Computed values

1. C11H12N4O3S (space group P-1, No. 2): r²SCAN+rVV10 mean net atomic charge of C from Bader analysis 0.44 e, mean net atomic charge of H from Bader analysis 0.28 e, mean net atomic charge of O from Bader analysis -1.27 e, mean net atomic charge of N from Bader analysis -1.11 e, mean net atomic charge of S from Bader analysis 0.12 e
2. FrLi2I3 (space group P-4m2): r²SCAN+rVV10 mean net atomic charge of Fr from Bader analysis 0.81 e, mean net atomic charge of Li from Bader analysis 0.89 e, mean net atomic charge of I from Bader analysis -0.87 e